crystal & space group & system & theory & remark & result \\
\hline
Ti2GeN & P6_3/mmc, hexagonal & - & r²SCAN & - & ρλ product 10.4 10⁻¹⁶ Ω m²; resistivity–mean free path product along the most favorable axis 8.4 10⁻¹⁶ Ω m²; resistivity times electron mean free path along the axis where the product is largest 19.8 10⁻¹⁶ Ω m²; current spin polarisation (positive for majority spin) 0.00 % \\
Ba4RhAgZn2 & P-6m2, hexagonal & - & r2SCAN+rVV10 & - & 5d-projected local density of states at the Fermi level per eV per barium atom 0.84; 4d-projected local density of states at the Fermi level per eV per rhodium atom 0.47; 4d-projected local density of states at the Fermi level per eV per silver atom 0.029; 3d-projected local density of states at the Fermi level per eV per zinc atom 0.006 \\
RuO4 & C2/c, monoclinic & - & G0W0+BSE & - & E_opt (first bright exciton) 3.767 eV \\
YMnO3 & P6_3cm, hexagonal & - & r2SCAN+U and HSE06 & signs depend on the cell's orientation & d15 3.9 pC/N; d31 -0.3 pC/N; d33 1.0 pC/N \\
BaAs2P & C2/m, monoclinic & - & r²SCAN & - & incompressibility 42 GPa \\
Na2Ca2(CO3)3 & Amm2, orthorhombic & at 300 K & r²SCAN & - & phonon thermal diffusivity Dph 0.76 mm²/s; constant-volume volumetric heat capacity ρc_v 2.27 MJ/(m³ K) \\
Mn2CrTaO6 & R3, rhombohedral & at 300 K & r2SCAN+U & - & 100 × F_cubic/F_harmonic at classical thermal displacements 15; percentage contribution of four-phonon processes to the scattering of heat-carrying phonons 8; percentage contribution of tunneling to thermal conductivity 6 \\
V5Si3(100)/MgSe2(100) Schottky contact & - & - & r2SCAN+rVV10 with HSE06 band edges & this method failed a lab check: a barrier's change between two metals on one substrate & Ec − EF at the interface 0.94 eV; EF − Ev at the interface 1.73 eV \\
Tm2GeO5 & Pnma, orthorhombic & - & HSE & 4f levels left out & calculated energy gap 5.45 eV \\
ordered LiMg0.5Cd0.5As & P-4m2, tetragonal & - & rMGGAC & - & direction-averaged hole mass mh (harmonic mean) 0.324 mₑ \\
Ca3Pd7P2 & Cmmm, orthorhombic & - & r²SCAN & - & σ_abs/V for a small spherical nanoparticle in water at λ = 400–700 nm 22 μm²/μm³; σ_abs/V for a small spherical nanoparticle in water at λ = 700–1350 nm 6.8 μm²/μm³ \\
Ag3NiBr8 & C2/m & - & r2SCAN+U+rVV10 & - & average Ag Bader charge 0.64 e; average Ni Bader charge 1.02 e; average Br Bader charge -0.37 e \\
PdPtTe3 & R-3m, rhombohedral & - & r2SCAN+rVV10 & - & shear modulus G 32 GPa; Young's modulus E 82 GPa \\
MoCoGa & I4mm, tetragonal & (110)-oriented surface, 13.7 Å film & r²SCAN & - & average nearest-neighbour interatomic distance 2.473 Å; geometric slab thickness excluding atomic radii 12.33 Å; smallest interatomic separation 2.436 Å \\
Ba2AgBi & Fm-3m, cubic & at 300 K & r2SCAN+rVV10 & - & frequency at which the normalised accumulated lattice thermal conductivity reaches 50% 37 cm^-1; frequency at which the normalised accumulated lattice thermal conductivity reaches 90% 74 cm^-1 \\
Ag2SnTeS2 & Imm2 & electrons & r2SCAN with spin–orbit coupling & The undoped crystal's own electrons and holes change the coefficient by 10 μV/K or more up to 10¹⁸ per cm³ at 600 K and up to 10¹⁹ at 900 K, and the second set's often at heavier doping and lower temperature too. Those values hang on the gap, and on giving electrons and holes the same relaxation time. r2SCAN usually makes a gap too narrow. HSE06 gives these bands a gap of 0.94 eV & S at carrier concentration 1e+18 cm⁻³ and T = 900 K -162 μV/K; S at carrier concentration 1e+19 cm⁻³ and T = 900 K -201 μV/K; S at carrier concentration 1e+20 cm⁻³ and T = 900 K -140 μV/K \\
ZrTi7Co5 & Imm2, orthorhombic & - & r²SCAN & - & atomic volume 14.6 Å³ per atom \\
LaNiCuIn5 & Imm2, orthorhombic & - & r²SCAN & - & imaginary part of the interband dielectric function at 3 eV 18; imaginary part of the interband dielectric function at 5 eV 6.5 \\
SrBaAgBi & F-43m, cubic & - & PET-OMAD-S (machine-learned potential) & - & atomic volume 33.5 Å³ per atom \\
Ti6AlGe & P-6m2, hexagonal & - & r²SCAN & - & 3d-projected local density of states at the Fermi level per eV per titanium atom 0.67; 3p-projected local density of states at the Fermi level per eV per aluminum atom 0.30; 4s-projected local density of states at the Fermi level per eV per germanium atom 0.008; 4p-projected local density of states at the Fermi level per eV per germanium atom 0.20 \\
Ti3VNi2 & Pmma, orthorhombic & - & r²SCAN & - & atomic volume 14.1 Å³ per atom \\
CdAs2O6 & P-31m & - & r²SCAN & - & dimensionless Fröhlich coupling strength for electrons 1.38; polaronic binding energy of a conduction electron 91 meV; polaron effective mass m*p (electron) 0.37 mₑ; valence-band Fröhlich constant 3.78; stabilisation energy of the hole polaron 260 meV; mean polar LO phonon energy 65 meV \\
ordered In0.5Al0.5P & P-4m2, tetragonal & - & HSE & - & atomic volume 22.9 Å³ per atom \\
MgCrSb & P4/nmm, tetragonal & - & r2SCAN+rVV10 & - & shear modulus G 34 GPa; Young's modulus E 86 GPa \\
Ti8TaW11N20 & Pm, monoclinic & - & r²SCAN & - & ρ_calc 12.02 g cm⁻³; E_coh per atom 6.80 eV atom⁻¹; total density of states (TDOS) at EF 0.18 per eV per atom \\
Ba2TiNb2WO12 & P1, triclinic & - & HSE & - & calculated direct gap Eg^dir 4.44 eV; calculated band gap with SOC 3.83 eV \\
BaCaMgTe3 & Cmcm, orthorhombic & - & r2SCAN+rVV10 & elastically unstable & elastic stiffness C11 66.4 GPa; elastic stiffness C12 24.9 GPa; elastic stiffness C13 16.4 GPa; elastic stiffness C22 50.7 GPa; elastic stiffness C23 13.1 GPa; elastic stiffness C33 48.7 GPa \\
Cu3Sn(100)/Cu2CdSiTe4(110) Schottky contact & - & - & r2SCAN+rVV10 with HSE06 band edges & this method failed a lab check: a barrier's change between two metals on one substrate & Ec − EF at the interface 0.764 eV; EF − Ev at the interface 0.376 eV \\
Y2MgPt3Si4 & P-4m2 & - & r²SCAN & - & Drude plasma frequency 4.75 eV; √⟨v_F²⟩ 7.54 ×10⁵ m/s; ρλ 16.8 ×10⁻¹⁶ Ω m²; minimum plasma frequency 3.00 eV; ħω_p (max) 5.42 eV; resistivity–mean free path product along the best axis 13.0 ×10⁻¹⁶ Ω m² \\
CsCu3S2 & P-3m1, trigonal & - & HSE & - & calculated energy gap 2.60 eV \\
SrPt2Au4 & I4/mmm, tetragonal & - & r²SCAN & - & atomic volume 19.1 Å³ per atom \\
Mg8Al11Sn8As27 & I-4, tetragonal & Ge_Al defect & the study of a defect (r2SCAN+rVV10, against HSE06's band edges) & - & defect formation energy E_f (EF at midgap, most favorable chemical potentials) -0.65 eV \\